First-principles data

r2SCAN meta-GGA gives Mn1 N4 W1 Zn2 (No. 121) a number of electrons in occupied 2p states per N atom of 4.5 and an occupied N 2p band centre relative to the VBM of -4.22 eV.

r²SCAN+rVV10 predicts that Cu2CdSnTe3S (Cm) has a 11 component of the elastic stiffness tensor in Voigt notation of 89.5 GPa, a 12 component of the elastic stiffness tensor in Voigt notation of 30.0 GPa, a 13 component of the elastic stiffness tensor in Voigt notation of 48.3 GPa, a 22 component of the elastic stiffness tensor in Voigt notation of 92.1 GPa, a 23 component of the elastic stiffness tensor in Voigt notation of 47.1 GPa and a 33 component of the elastic stiffness tensor in Voigt notation of 74.5 GPa.

r2SCAN meta-GGA gives GdCo5 (P6/mmm) a formation energy from the elements of -0.06 eV/atom.

r2SCAN meta-GGA predicts that La2 Mg1 Pt4 Sb3 (No. 115) has a distance between the nearest platinum and antimony atoms of 2.59 angstrom, a distance between the nearest magnesium and platinum atoms of 2.66 angstrom and a distance between the nearest lanthanum and antimony atoms of 3.41 angstrom.

r²SCAN+rVV10 predicts that Se1 Si4 Te3 (No. 13) has a mean atomic volume of 23.8 Å³ per atom.

r²SCAN with hybrid band edges predicts that the Sc0.9B0.1O1.5/gallium nitride insulator-semiconductor interface (remark: a learned potential made the glass; this method failed a lab check: barrier for electrons) has a conduction band discontinuity (insulator relative to the semiconductor) of 1.693 eV.

r²SCAN+rVV10 predicts that Bi4 Ir1 (No. 166) (remark: metallic, and in good metals electrons carry most of the heat) has a ratio of bulk to shear moduli (K/G) of 3.40, a longitudinal wave speed cL of 1.97 km/s, a transverse sound velocity of 0.91 km/s, an average speed of sound of 1.02 km/s, a Debye temperature TD of 96 K and an amorphous limit of the lattice thermal conductivity of 0.21 W m-1 K-1.

r²SCAN+rVV10 and r²SCAN gives Cd1 Se1 Te1 Zn1 (No. 9) a frequency ω of the strongest infrared-active mode of 175 cm-1, an IR intensity of the most intense mode of 142 km/mol, an infrared intensity sum of 619 km/mol and a highest LO frequency of the IR-active modes of 229 cm-1.

r²SCAN shifted to the HSE06 gap gives Li2 Mo4 O13 (No. 2) a real part of the refractive index at 589 nm with the electric field 5° off the a axis of 2.14, a refractive index at 589 nm at 13° to the c axis of 2.17 and a real part of the refractive index at 589 nm with the electric field 35° off the b axis of 2.22.

r2SCAN meta-GGA gives Si1 Sr3 Zn3 (No. 12) a width of the hyperbolic region of 0.00 eV and a mean imaginary part of the interband dielectric function from 800 to 2500 nm of 25.

r²SCAN+SOC gives valence-band holes in Ag3 Sb1 Se4 (No. 121) (remark: The undoped crystal's own electrons and holes change the coefficient by 10 μV/K or more up to 10¹⁹ per cm³ at 300 K, up to 10²⁰ at 600 K and up to 10²⁰ at 900 K, and the second set's often at heavier doping and lower temperature too. Those values, of which some even have their sign reversed, hang on the gap, and on giving electrons and holes the same relaxation time. r2SCAN can close a real gap. HSE06 gives these bands a gap of 0.45 eV) a thermopower S with 1e+18 carriers/cm³ at 600 K of -41 μV/K, a thermopower S with 1e+19 carriers/cm³ at 600 K of 36 μV/K, a thermopower S with 1e+20 carriers/cm³ at 600 K of 242 μV/K and a thermopower S with 1e+21 carriers/cm³ at 600 K of 126 μV/K.

r²SCAN+rVV10 predicts that ZnIn2SnAs4 (I-42m) (at 300 K) has a frequency at which the normalised accumulated lattice thermal conductivity reaches 50% of 36 cm-1 and a frequency at which the normalised accumulated lattice thermal conductivity reaches 90% of 83 cm-1.

r²SCAN+U+rVV10 shifted to the HSE06 gap predicts that Cl6 Hg1 K1 Ni1 (No. 5) has a calculated absorption edge offset above Eg of 0.10 eV, a lowest photon energy with direct absorption coefficient α_dir ≥ 10 μm⁻¹ of 0.75 eV, a coefficient of direct absorption for 589 nm light of 9.9 per μm and an ideal solar cell efficiency for a 0.5 μm thick absorber with direct absorption only of 16.3 %.

r2SCAN meta-GGA predicts that VIr (Pmma) has a ρ of 14.78 g/cm3, an average distance from each atom to its closest neighbor of 2.618 angstrom, a lattice parameter a of 4.316 angstrom, a unit-cell edge length b of 2.733 angstrom, a cell parameter along the c axis of 4.633 angstrom and an average nearest-neighbor distance at the 12-coordinate V site of 2.685 angstrom.

r2SCAN meta-GGA predicts that beta-FeP4 (C2/c) has an average Bader volume of Fe of 10.1 Å3 and an average Bader volume of P of 15.6 Å3.

r²SCAN+rVV10 shifted to the HSE06 gap gives In2SiTe6 (C2/c) a calculated absorption edge offset above Eg of 0.18 eV, a lowest photon energy with direct absorption coefficient α_dir ≥ 10 μm⁻¹ of 1.68 eV, a coefficient of direct absorption for 589 nm light of 26 per μm and an ideal solar cell efficiency for a 0.5 μm thick absorber with direct absorption only of 27.5 %.

r²SCAN+rVV10 with HSE06 band edges predicts that ScAl3N4(010) (Cm) [wurtzite (11-20)] on a bismuth oxyselenide (112) (I4/mmm) substrate has a VBM of the film relative to the substrate of -0.897 eV and a CBM of the film relative to the substrate of 3.19 eV.

r2SCAN meta-GGA gives Ba1 P2 Rh2 (No. 139) a Bader partial charge averaged over Ba sites of 1.30 e, a Bader partial charge averaged over Rh sites of -0.18 e and a Bader partial charge averaged over P sites of -0.47 e.

r2SCAN meta-GGA predicts that Ca1 Ni2 P4 (No. 70) has a magnetic moment per atom of 0.00 μB/atom.

HSE06 hybrid DFT predicts that Ag2 Be1 S1 Sn1 Te3 (No. 1) has a mean atomic volume of 27.8 Å³ per atom.

r²SCAN+DMFT at 600 K, paramagnetic gives Nb13 O15 V2 (No. 123) (double counting: following, bands: r2scan, kelvin: 600) a paramagnetic DMFT band gap of 0.0 eV, a DMFT persistent local moment of 1.81 μ_B and a DMFT local moment μ_loc (instantaneous) of 2.35 μ_B.

PET-OMat-S (machine-learned potential) gives Nb1 Si6 V2 (No. 21) an incompressibility of 172 GPa.

r²SCAN+rVV10 predicts that amorphous Ge31Sb14Se55 (remark: a learned potential made the glass) has a harmonic vibrational heat capacity per unit mass at 100 K of 0.216 J g⁻¹ K⁻¹, a harmonic vibrational heat capacity per unit mass at 150 K of 0.254 J g⁻¹ K⁻¹, a harmonic vibrational heat capacity per unit mass at 200 K of 0.272 J g⁻¹ K⁻¹, a harmonic vibrational heat capacity per unit mass at 250 K of 0.282 J g⁻¹ K⁻¹, a harmonic vibrational heat capacity per unit mass at 300 K of 0.287 J g⁻¹ K⁻¹ and a harmonic vibrational heat capacity per unit mass at 400 K of 0.293 J g⁻¹ K⁻¹.

r²SCAN and r²SCAN+rVV10 gives Cu2 Se4 W1 (No. 111) a refractive index for light polarized perpendicular to the c axis of 2.706 and an index of refraction for c-polarized light of 2.295.